Simulation summary

r²SCAN+rVV10 run on gray elemental selenium (10-10) finished: E_vac − E_VBM = 5.3 eV [expt.: Se (P3121): surface ionisation energy 6 eV (photoemission threshold)]
r2SCAN run on K₂SrCr₂O₈ (01-12) (R-3m, no. 166), top layer O, then K, from the bulk band edges finished: E_vac − E_VBM = 7.1 eV
r²SCAN+rVV10 run on Cd₃Zn₂Se₂Te₃ (100) (Imm2, no. 44), 4.3 Å thick layer finished: E_vac − E_VBM = 5.5 eV
optB88-vdW run on NaCaP (110) (F-43m, no. 216), 14.2 Å thick layer finished: E_vac − E_VBM = 4.0 eV
HSE06 run on C₁₀H₁₄CdN₄O₄ (021) (P-1, no. 2), top layer N, then H, from the bulk band edges finished: E_vac − E_VBM = 7.3 eV
HSE06 run on W₄MoS₆Te₄, P_S center (site 2 of 6) in a sheet, substituted fraction x = 1/18 (remark: doubtful) finished: E_vac − E_VBM = 5.2 eV
r²SCAN+U run on inverse spinel magnesium ferrite (011) (Imma, no. 74), top layer a half-occupied layer of Mg, then Fe, from the bulk band edges finished: E_vac − E_VBM = 4.2 eV
HSE06 run on KC₆O₃NH₂Cl₂ (001) (P-1, no. 2), top layer Cl, then H, from the bulk band edges finished: E_vac − E_VBM = 5.9 eV
HSE06 run on Cs2KVF6 (R-3m), (10-11) surface, ending in half a plane of K over Cs, from the bulk band edges finished: E_vac − E_VBM = 3.8 eV
HSE06 run on C₁₆H₁₂NiO₁₂ (102) (P-1, no. 2), top layer H, then a half-occupied layer of H, O, O and CO₂, from the bulk band edges finished: E_vac − E_VBM = 6.5 eV
r2SCAN run on HgZnS₂ (11-20) (R3m, no. 160) finished: E_vac − E_VBM = 5.9 eV
HSE06 run on In₃GaP₄ (100) (P-43m, no. 215), top layer a half-occupied layer of In, then 2 P, from the bulk band edges finished: E_vac − E_VBM = 5.0 eV